Simulation summary

formula & symmetry & case & method & result \\
\hline
NaTl$_2$SbO$_6$ & R3 & - & r2SCAN shifted to the HSE06 gap & static refractive index n(0) 2.17; clamped-ion dielectric permittivity ε(∞) 4.73; refractive index at 589 nm 2.35; long-wavelength refractive-index anisotropy 0.088; optical birefringence at 589 nm 0.070; direct absorption edge (α = 1 μm⁻¹) 2.37 eV \\
Zn$_4$MnO$_5$ & P3m1 & for T = 300 K & r2SCAN+U & cubic-to-harmonic force ratio in percent at classical thermal displacements 22; 100 × τ$_{4ph}$⁻¹/τ$_{total}$⁻¹ for heat-carrying modes 17 \\
LiSr$_8$ (100) & I4/mmm & - & r²SCAN & work function φ 2.56 eV \\
Zr$_2$Ru$_5$Si$_2$Sb & P4/mbm & - & r²SCAN & product of resistivity and electron mean free path along the least favourable axis 74.3 ×10⁻¹⁶ Ω m²; transport spin polarization 44 % \\
wurtzite CdO & P6$_3$mc & ε = +2% along [1$\bar{1}$00], all other strain components zero & r²SCAN & mean nearest-neighbour (NN) spacing 2.215 Å; shortest Cd–X distance (X in the first shell) 2.215 Å; longest Cd–neighbour distance in the first coordination sphere 2.245 Å \\
ordered In$_{0.125}$Ga$_{0.875}$As & F$\bar{4}$3m & iron substituting for gallium (Fe$_{Ga}$), at (0.0, 0.25, 0.25), Wyckoff 24g, synthesis conditions most conducive to this defect & r2SCAN with HSE06 band edges & formation energy ΔE$_f$ with the Fermi level at the center of the bandgap 0.85 eV \\
Li$_2$Sr$_3$Zn$_2$P$_4$ & P$\bar{3}$m1 & - & r²SCAN & density of states effective mass for electrons 0.36 m0; CB effective density of states at 300 K 5.4e+18 cm⁻³; energy difference between the first and second conduction bands 0.87 eV; valence-band hole effective mass 0.48 m0; density-of-states mass m$_d$* for holes 0.79 m0; effective density of states for holes at T = 300 K 1.8e+19 cm⁻³ \\
MnCr2SnO6 & R3 & - & r2SCAN+U & isochoric specific heat capacity (298 K) 0.498 kJ/(kg K) \\
MgCuP (10$\bar{1}$0) & P$\bar{6}$2m & film thickness 5.4 Å & r2SCAN+rVV10 & work function φ 3.63 eV \\
I-Cu$_2$WS$_4$ & I$\bar{4}$2m & fluorine substituting for sulfur (F$_{S}$) & r2SCAN+rVV10 with HSE06 band edges & ZPL energy for hole capture by the 0 charge state 1.30 eV; lattice relaxation energy for hole capture by the 0 charge state 0.24 eV; mean phonon energy ħω for hole capture at q = 0 30 meV; S (Huang–Rhys, lower bound) for h⁺ capture at q = 0 8.0; classical hole capture barrier from the configuration coordinate diagram (initial charge 0) 1.16 eV; PL band maximum ħω_max for radiative capture of a VBM hole in charge state 0 1.06 eV \\
MgGeN$_2$ & I$\bar{4}$2d & for T = 600 K & r²SCAN & median mean free path Λ of thermal energy carriers 62 nm; median speed of heat-carrying phonons 4.5 km/s; median lifetime of heat-carrying phonons 13 ps \\
TaNb$_2$VTe$_8$ & C2/m & - & r2SCAN+rVV10 & crystal density 7.29 g/cm^3; signed distance to the hull of all other phases (positive above) 36 meV atom⁻¹; cohesive energy E$_c$ 4.39 eV per atom; electronic density of states at the Fermi level N(E$_F$) 0.24 per eV per atom \\